At the r2SCAN level, BaRu2Sn [#166] shows a unit cell volume (hexagonal axes) of 321.1 Å³ and a number of atoms in the cell of 12. According to r2SCAN, YTh5 [#164] has a unit cell volume of 387.8 Å³, a number of formula units Z of 2 and a volume per atom of 32.32 Å³. At the r2SCAN level, Ni4Cu5Sn3 [#156] shows a unit cell volume (12 atoms) of 159.5 Å³. At the PBEsol level, Sr2ZnN2 [#139] shows a unit cell volume of 184.8 Å³ and a number of atoms in the cell of 10. At the r2SCAN+rVV10 level, LiVMoO6 [C2/m] shows a unit cell volume of 429.5 Å³ and a number of atoms in the cell of 36. According to HISS, Y4CNS2 [P2/m] has a unit cell volume (Z = 1) of 144.8 Å³ and a volume per atom of 18.10 Å³. At the PET-OMat-S (machine-learned potential) level, MgCuSn [#216] shows a unit cell volume of 242.2 Å³ and a number of formula units Z of 4. According to PBEsol, HfZr2Au3Ag3Zn3 [#44] has a unit cell volume (24 atoms) of 411.7 Å³. According to PBEsol, Pt5CuAl4 [#123] has a unit cell volume of 140.7 Å³ and a number of atoms in the cell of 10. At the r2SCAN level, AuSiP [R3m] shows a unit cell volume (hexagonal axes) of 182.8 Å³ and a number of atoms in the cell of 9. At the PBEsol level, RuPt [#123] shows a unit cell volume (2 atoms) of 28.24 Å³. According to SOGGA, Pb2GeMgTe4 [#65] has a unit cell volume of 472.8 Å³, a number of formula units Z of 2 and a volume per atom of 29.55 Å³. At the r2SCAN+rVV10 level, Cs2NaMn3P3 [#129] shows a unit cell volume (Z = 2) of 426.6 Å³. According to PBEsol, Ca8AgAu3 [#89] has a unit cell volume of 344.2 Å³, a number of atoms in the cell of 12 and a volume per atom of 28.68 Å³. According to r2SCAN, Ni3Mn2Mo3N8 [#8] has a unit cell volume (Z = 2) of 300.2 Å³ and a volume per atom of 9.380 Å³. At the MACE-MPA-0 (machine-learned potential) level, U2SbN2 [P-3m1] shows a unit cell volume of 93.66 Å³ and a number of formula units Z of 1. According to PBEsol, IrRhCu6 [P-6m2] has a unit cell volume of 97.31 Å³ and a number of formula units Z of 1. According to LDA, YAg2Sn [Fm-3m] has a unit cell volume (16 atoms) of 318.1 Å³. At the PBEsol level, GaAl2As2Sb [#119] shows a unit cell volume (Z = 2) of 298.9 Å³ and a volume per atom of 24.91 Å³. According to r2SCAN, Hg2GeSe4 [#82] has a unit cell volume (Z = 2) of 380.8 Å³ and a volume per atom of 27.20 Å³. According to PBE+D3(BJ), Bi2Sb2SeTe5 [Cm] has a unit cell volume of 632.5 Å³, a number of atoms in the cell of 20 and a volume per atom of 31.63 Å³. At the PBEsol level, wurtzite MgO [P63mc] shows a unit cell volume of 47.32 Å³ and a number of formula units Z of 2. According to HSEsol, ordered Ga0.5Al0.5Sb [#115] has a unit cell volume (4 atoms) of 113.7 Å³. According to PBEsol, SrCuIn2Ge [#107] has a unit cell volume (10 atoms) of 223.6 Å³. According to r2SCAN, MgYIr4 [F-43m] has a unit cell volume of 411.1 Å³ and a number of formula units Z of 4. At the r2SCAN level, RbNaHfF6 [#63] shows a unit cell volume of 603.0 Å³, a number of atoms in the cell of 36 and a volume per atom of 16.75 Å³. At the PBEsol level, YV6Sn6 [#191] shows a unit cell volume (13 atoms) of 233.7 Å³. At the PBEsol level, Ni2Co4Al3 [P-3m1] shows a unit cell volume (Z = 1) of 101.2 Å³ and a volume per atom of 11.25 Å³. According to r2SCAN, Y3Zn4Ge4 [Immm] has a unit cell volume (Z = 2) of 422.4 Å³. At the PBEsol level, Co3Al3Si4 [#229] shows a unit cell volume (40 atoms) of 518.8 Å³. At the r2SCAN+rVV10 level, Rb3Mo2I9 [R3m] shows a unit cell volume (hexagonal axes, 42 atoms) of 1651 Å³. According to r2SCAN+SOC, Zr5Mo [#123] has a unit cell volume (6 atoms) of 130.8 Å³.